Simulation summary

formula; symmetry; functional; volume per atom [A^3/atom]
Pb₅SnSe₆; P3̄m1; GFN1-xTB (tight binding); 25.3
Ce₄Ga₂O₄S₅; P1; DFT-r2SCAN; 18.8
Pt2AgGa2; P-3m1; DFT-r2SCAN; 17.2
HfMoMn; Imma; DFT-r2SCAN; 16.5